When Rb2LiAlBr6 [P-3m1, no. 164] is calculated with r²SCAN+rVV10, the unit cell volume is 290.5 Å³ and the number of atoms in the cell is 10.
When SrNiSn [P4/nmm] is calculated with r2SCAN meta-GGA, the unit cell volume (Z = 2) is 150.5 Å³.
When In2Ge3SiS2 [P3m1] is calculated with r²SCAN+rVV10, the cell volume (8 atoms) is 193.2 Å³.
We ran MACE-MPA-0 (machine-learned potential) on Fe<sub>5</sub>PtCoNi<sub>3</sub> [P4mm] and found that its volume of the unit cell is 120.9 Å³, its number of atoms in the cell is 10 and its volume per atom is 12.09 Å³.
When Ba<sub>3</sub>Ti<sub>2</sub>S<sub>7</sub> [I4/mmm] is calculated with PET-OMAD-S (machine-learned potential), the unit cell volume is 562.2 Å³ and the number of formula units Z is 2.
When tetragonal Cu<sub>2</sub>CdGeSe<sub>4</sub> is calculated with PET-MAD-S 1.6 (machine-learned potential), the unit cell volume is 370.4 Å³ and the number of atoms in the cell is 16.
We ran r2SCAN meta-GGA on LaNbN2 [Pnma] and found that its volume of the conventional unit cell (Z = 4) is 226.1 Å³.
When Sr<sub>3</sub>MoO<sub>6</sub> [C2/m] is calculated with CHGNet 0.3.0 (machine-learned potential), the cell volume V (Z = 2) is 306.6 Å³ and the volume per atom is 15.33 Å³.
When Cs3Na3P2 [P3m1] is calculated with SG4, the unit cell volume is 307.2 Å³ and the number of formula units Z is 1.
We ran DFT (PBEsol) on AgSnP [R3m] and found that its unit cell volume (hexagonal axes, 9 atoms) is 238.1 Å³.
When Pt<sub>2</sub>GeSi [Pmc2<sub>1</sub>] is calculated with PET-OMAD-S (machine-learned potential), the volume of the conventional unit cell is 124.1 Å³ and the number of formula units Z is 2.
When antifluorite Na<sub>2</sub>Se is calculated with DFT (PBEsol), the unit cell volume is 311.7 Å³ and the number of atoms in the cell is 12.
When Cu3Au-type Pd<sub>3</sub>Sn is calculated with RPBE, the volume of the unit cell is 67.60 Å³, the number of formula units Z is 1 and the volume per atom is 16.90 Å³.
We ran HSE06 hybrid DFT on RhPt2Zn [P4/mmm] and found that its volume of the unit cell (Z = 1) is 57.35 Å³.
When ZrMnCoGe [F-43m] is calculated with DFT (PBEsol), the cell volume V is 212.3 Å³ and the number of formula units Z is 4.
When FeCoNi [Imm2] is calculated with EAM (force field), the unit-cell volume is 67.20 Å³ and the number of formula units Z is 2.
When LiZrPdGa [F-43m] is calculated with DFT-LDA, the volume of the unit cell (Z = 4) is 238.5 Å³.
When Ti<sub>2</sub>Mn<sub>8</sub>AlGa [P-4m2] is calculated with DFT (PBEsol), the cell volume V is 142.8 Å³ and the number of formula units Z is 1.
When LiYbMn<sub>2</sub>P<sub>2</sub> [P-3m1] is calculated with DFT-LDA (remark: not the ground state; doubtful), the conventional cell volume (6 atoms) is 77.03 Å³.
When Cs<sub>2</sub>CO<sub>3</sub> [P6<sub>3</sub>/mcm] is calculated with r2SCAN meta-GGA, the volume of the conventional unit cell (12 atoms) is 246.7 Å³ and the volume per atom is 20.56 Å³.
When Mg<sub>2</sub>Al<sub>2</sub>Te<sub>2</sub>Se<sub>3</sub> [P-3m1] is calculated with r²SCAN+rVV10, the unit-cell volume (9 atoms) is 233.9 Å³ and the volume per atom is 25.99 Å³.
We ran optB88-vdW on body-centered cubic Nb and found that its unit-cell volume (2 atoms) is 35.99 Å³.
When Y<sub>2</sub>CuZn [P4/mmm] is calculated with r2SCAN meta-GGA, the unit cell volume (4 atoms) is 86.83 Å³.
When La<sub>2</sub>NiGaO<sub>6</sub> [C2/m] is calculated with r²SCAN+U, the unit cell volume is 233.4 Å³, the number of formula units Z is 2 and the volume per atom is 11.67 Å³.
When CaNiScO<sub>4</sub> [P2<sub>1</sub>/c] is calculated with r²SCAN+U, the cell volume (28 atoms) is 316.4 Å³ and the volume per atom is 11.30 Å³.
When Nb<sub>2</sub>V<sub>4</sub>N<sub>3</sub> [C2] is calculated with PET-OMat-S (machine-learned potential), the unit cell volume (Z = 2) is 211.1 Å³ and the volume per atom is 11.73 Å³.
We ran r²SCAN+rVV10 on La<sub>4</sub>ScTe<sub>5</sub> [R-3m] and found that its conventional cell volume (hexagonal axes, Z = 3) is 956.4 Å³.
When HfMoSn [I4mm] is calculated with optB88-vdW, the unit-cell volume is 118.6 Å³, the number of atoms in the cell is 6 and the volume per atom is 19.77 Å³.
We ran HSE06 hybrid DFT on Rb<sub>3</sub>Nb<sub>2</sub>AsSe<sub>11</sub> [Cc] and found that its unit-cell volume (Z = 4) is 2131 Å³.
When SrPtZn [Pnma] is calculated with r2SCAN meta-GGA, the volume of the unit cell is 261.0 Å³ and the number of formula units Z is 4.
When Hg<sub>2</sub>CdTe<sub>3</sub> [Imm2] is calculated with r2SCAN meta-GGA, the volume of the conventional unit cell is 425.0 Å³ and the number of formula units Z is 2.
When AlGeSe [R-3m] is calculated with r²SCAN+rVV10, the unit-cell volume (hexagonal axes, 18 atoms) is 436.0 Å³.